Calculated properties

We ran r²SCAN+rVV10 on Co2TaTe2 (space group P2/m) (without spin polarization) and found that its mass density is 9.54 g cm⁻³, its atomization energy per atom is 4.90 eV atom⁻¹ and its density of states at the Fermi level is 0.644 per eV per atom.
When Y2TiWO8 (space group I-4) is calculated with r²SCAN, the mass density is 6.13 g cm⁻³, the energy relative to the most stable decomposition products is -1 meV/atom and the atomization energy per atom is 6.96 eV atom⁻¹.
We ran r²SCAN+rVV10 on In2Ge2S3 (space group I2_13) and found that its mass density is 3.92 g cm⁻³, its energy relative to the most stable decomposition products is 444 meV/atom and its atomization energy per atom is 3.34 eV atom⁻¹.
We ran r²SCAN on AlV3Mo6S18 (space group P6_3/mmc) and found that its mass density is 4.47 g cm⁻³, its energy relative to the most stable decomposition products is 69 meV/atom and its atomization energy per atom is 4.74 eV atom⁻¹.
When a-Al2O3-SnO2-In2O3 (28.1 mol% Al2O3 and 20 mol% In2O3, balance SnO2) is calculated with r²SCAN+rVV10 (remark: a learned potential made the glass), the ρ is 5.61 g cm⁻³.
We ran r²SCAN on YMnO4 (space group I4_1/amd) and found that its mass density is 4.41 g cm⁻³, its energy relative to the most stable decomposition products is 63 meV/atom and its atomization energy per atom is 5.76 eV atom⁻¹.
When a-Al2O3-HfO2-ZrO2-SiO2 (16 mol% HfO2, 16 mol% ZrO2 and 8 mol% SiO2, balance Al2O3) is calculated with r²SCAN+rVV10 (remark: a learned potential made the glass), the ρ is 4.14 g cm⁻³.
We ran r²SCAN+rVV10 on a-Zr0.53Sr0.47O1.17N0.24 (remark: a learned potential made the glass) and found that its ρ is 4.79 g cm⁻³.
We ran r²SCAN on thiospinel NiCo2S4 and found that its mass density is 5.04 g cm⁻³, its energy relative to the most stable decomposition products is -2 meV/atom, its atomization energy per atom is 4.24 eV atom⁻¹ and its density of states at the Fermi level is 0.42 per eV per atom.
We ran r²SCAN+rVV10 on Al2ZrS5 (space group C2/m) and found that its mass density is 3.32 g cm⁻³, its energy relative to the most stable decomposition products is 17 meV/atom and its atomization energy per atom is 5.05 eV atom⁻¹.
We ran r²SCAN+rVV10 on a-In2O3-SnO2-Al2O3 (32.6 mol% In2O3 and 18.9 mol% Al2O3, balance SnO2) (remark: a learned potential made the glass) and found that its ρ is 6.04 g cm⁻³.
We ran r²SCAN+rVV10 on scheelite-type YAsO4 and found that its mass density is 5.46 g cm⁻³, its energy relative to the most stable decomposition products is -208 meV/atom and its atomization energy per atom is 5.82 eV atom⁻¹. In experiments on YAsO4 (chernovite, I41/amd), the density is 4.866 g/cm³ (single crystal, calculated from X-ray cell).
When Hf2NbFe (space group P-3m1) is calculated with r²SCAN, the mass density is 11.53 g cm⁻³, the energy relative to the most stable decomposition products is 59 meV/atom, the atomization energy per atom is 5.99 eV atom⁻¹ and the density of states at the Fermi level is 0.82 per eV per atom.
When NaScGaZr2N5 (space group R3m) is calculated with r²SCAN, the mass density is 5.25 g cm⁻³, the energy relative to the most stable decomposition products is 25 meV/atom and the atomization energy per atom is 5.83 eV atom⁻¹.
When a-Se58As31Te11 is calculated with r²SCAN+rVV10 (remark: a learned potential made the glass), the ρ is 4.58 g cm⁻³.
We ran r²SCAN+rVV10 on CePtGa (space group Pnma) and found that its mass density is 10.97 g cm⁻³, its energy relative to the most stable decomposition products is -62 meV/atom, its atomization energy per atom is 5.58 eV atom⁻¹ and its density of states at the Fermi level is 1.07 per eV per atom.